DFT results

Compound & Space group & Theory & Result \\
\hline
AlZnAsO & Pca2$_{1}$ & HSE06 & calculated band gap 1.53 eV \\
zinc dinitrate & R-3 & r²SCAN & bulk over shear modulus 2.47; longitudinal sound speed 4.72 km/s; transverse sound speed 2.42 km/s; mean sound speed 2.71 km/s; Debye temperature 360 K; minimum lattice thermal conductivity 1.1 W/(m K) \\
Ti2SnAsTe2 & P-4m2 & r2SCAN+D3(BJ) & lattice constant a 3.916 Å; lattice constant c 8.148 Å; density 7.238 g/cm³; mean distance to the nearest neighbour 2.854 Å; mean distance from Sn to its 8 nearest neighbours 2.812 Å \\
Sn$_{3}$GaSr$_{4}$ & Pmm2 & r²SCAN & unscreened plasma energy of free electrons 2.09 eV; least unscreened plasma energy over polarisations 0.61 eV; lowest plasmon 11.04 eV; sunlight absorbed by an opaque piece 58 %; daylight through a 10 nm film 27 %; width of hyperbolic range 0.43 eV \\